Q: What does GGA-PBE give for In3As2Sb [P3m1, #156]?
A: The cell volume V is 191.3 Å³ and the number of atoms in the cell is 6.

Q: What does r²SCAN give for YGe3 [I4/mmm]?
A: The volume of the conventional unit cell (32 atoms) is 644.3 Å³.